Computed values

formula & space group & case & method & remark & result & expt. \\
\hline
trigonal Nb₂C (diniobium carbide) & P3̄m1 & absolute temperature 300 K & r2SCAN & metallic, and in good metals electrons carry most of the heat; the lattice part leaves out scattering by electrons, so may be too high & electronic thermal conductivity by Wiedemann Franz at 300 K 32 W/(m K); lattice thermal conductivity (a) 230 W/(m K); lattice thermal conductivity (b) 230 W/(m K); lattice thermal conductivity (c) 54 W/(m K) & Nb2C (hcp, P63/mmc): thermal conductivity = 17 W/(m K) (296 K) \\
tetragonal Rh₂BaGeP & I4mm & - & r2SCAN & metallic, and in good metals electrons carry most of the heat & electronic thermal conductivity by Wiedemann Franz at 300 K (PBEsol) 21 W/(m K); bulk over shear modulus 1.80; longitudinal sound speed 4.55 km/s; transverse sound speed 2.57 km/s; mean sound speed 2.86 km/s; Debye temperature 309 K; minimum lattice thermal conductivity 0.71 W/(m K) & - \\
tetragonal Y₂MgZn intermetallic & P4/mmm & - & r2SCAN & metallic, and in good metals electrons carry most of the heat & electronic thermal conductivity by Wiedemann Franz at 300 K 10 W/(m K); bulk over shear modulus 1.86; longitudinal sound speed 4.45 km/s; transverse sound speed 2.49 km/s; mean sound speed 2.77 km/s; Debye temperature 282 K; minimum lattice thermal conductivity 0.61 W/(m K) & - \\
Ti6ZnSn & Pm-3 & - & r2SCAN & metallic, and in good metals electrons carry most of the heat & electronic thermal conductivity by Wiedemann Franz at 300 K 8.5 W/(m K); bulk over shear modulus 1.82; longitudinal sound speed 5.83 km/s; transverse sound speed 3.28 km/s; mean sound speed 3.65 km/s; Debye temperature 422 K; minimum lattice thermal conductivity 1.0 W/(m K) & - \\
monoclinic Hf₆CN₅ & C2/m & - & r2SCAN & metallic, and in good metals electrons carry most of the heat & electronic thermal conductivity by Wiedemann Franz at 300 K 44 W/(m K); bulk over shear modulus 1.55; longitudinal sound speed 6.12 km/s; transverse sound speed 3.61 km/s; mean sound speed 4.00 km/s; Debye temperature 523 K; minimum lattice thermal conductivity 1.4 W/(m K) & - \\
hexagonal Mg₆InSn intermetallic & P6̄m2 & - & r2SCAN & metallic, and in good metals electrons carry most of the heat & electronic thermal conductivity by Wiedemann Franz at 300 K 51 W/(m K); bulk over shear modulus 2.71; longitudinal sound speed 4.40 km/s; transverse sound speed 2.19 km/s; mean sound speed 2.46 km/s; Debye temperature 260 K; minimum lattice thermal conductivity 0.62 W/(m K) & - \\
TiRu5Si4 & P4/mmm & - & r2SCAN & metallic, and in good metals electrons carry most of the heat & electronic thermal conductivity by Wiedemann Franz at 300 K 63 W/(m K); bulk over shear modulus 2.45; longitudinal sound speed 6.92 km/s; transverse sound speed 3.56 km/s; mean sound speed 3.99 km/s; Debye temperature 508 K; minimum lattice thermal conductivity 1.4 W/(m K) & - \\